In₃Ni₂Pd (Cmmm) was studied in LDA, where its unit cell volume equals 207.9 Å³ and its number of atoms in the cell equals 12.

Within r2SCAN+rVV10, Br₆LuRb₂Tl (Fm3̄m) is found to have a unit cell volume (Z = 4) of 1577 Å³.

Within GGA-PBEsol, InTh (I4₁/amd) is found to have a unit cell volume (8 atoms) of 220.8 Å³.

Ge₂Rb₂Se₅ (P2₁/c) was studied in GGA-PBEsol, where its unit cell volume equals 2459 Å³, its number of formula units Z equals 8 and its volume per atom equals 34.15 Å³.